First-principles data

tetragonal LuScCu4O8 (I-4, tetragonal); HISS (remark: another spin order may be lower); magnetic moment: 2.00 μB/formula unit
monoclinic SnGe5Si (P2_1, monoclinic); r2SCAN; magnetic moment: 0.00 μB/formula unit
monoclinic AgHg2TcF6 (P2/m, monoclinic); r2SCAN; magnetic moment: 2.84 μB/formula unit
rhombohedral CdGa4Sb4Se (R3m, rhombohedral); HSE06+D3; magnetic moment: 0.00 μB/formula unit
monoclinic KTe4 (P2_1/c, monoclinic); r2SCAN+rVV10; magnetic moment: 0.00 μB/formula unit
α-UO3 (P-3m1); r2SCAN+rVV10; magnetic moment: 0.00 μB/formula unit
orthorhombic YPdAg (Pnma, orthorhombic); r2SCAN; magnetic moment: 0.00 μB/formula unit
double perovskite cesium silver indium bromide; r2SCAN; magnetic moment: 0.00 μB/formula unit
tetragonal beryllium selenate (BeSeO4) (I-4, tetragonal); r2SCAN; magnetic moment: 0.00 μB/formula unit
Cs2CuNiCl6 (P-3m1); r2SCAN (remark: doubtful; another spin order may be lower); magnetic moment: 3.0 μB/formula unit
orthorhombic Li2Hg3PbBi4 (Pmmm, orthorhombic); r2SCAN+rVV10; magnetic moment: 0.00 μB/formula unit
Cu3CdSbS5 (Pnma); r2SCAN+rVV10; magnetic moment: 0.00 μB/formula unit
orthorhombic PtAu2CrO6 (Imma, orthorhombic); r2SCAN+U (remark: the magnetic order is undecided); magnetic moment: 2.38 μB/formula unit
trigonal lutetium oxysulfide (Lu2O2S) (P-3m1, trigonal); HSE06+D3; magnetic moment: 0.00 μB/formula unit
Nb6Mn6BeGeSi2As2 (P3); r2SCAN; magnetic moment: 0.00 μB/formula unit
trigonal CaMn2As2 (P-3m1, trigonal); r2SCAN+SOC (remark: not the ground state); magnetic moment: 9.82 μB/formula unit
monoclinic SiSe3 (Cc, monoclinic); r2SCAN+rVV10; magnetic moment: 0.00 μB/formula unit
hexagonal Zr10Si3Sb3 (P-62m, hexagonal); revTPSS; magnetic moment: 0.00 μB/formula unit
hexagonal TaMoN2 (P-6m2, hexagonal); r2SCAN; magnetic moment: 0.00 μB/formula unit
orthorhombic SnAs2S (Pmn2_1, orthorhombic); r2SCAN+rVV10; magnetic moment: 0.00 μB/formula unit
tetragonal Ca2CuAgCoO2S2 (I-4m2, tetragonal); OFR2 (remark: another spin order may be lower); magnetic moment: 1.38 μB/formula unit
Pa2CoC2 (I4/mmm); r2SCAN; magnetic moment: 0.00 μB/formula unit
orthorhombic KNaMnO3 (Cmcm, orthorhombic); r2SCAN; magnetic moment: 0.00 μB/formula unit
tetragonal RbCo2Se2 (I4/mmm, tetragonal); PBEsol (remark: other calculations of this phase find no net moment); magnetic moment: 1.77 μB/formula unit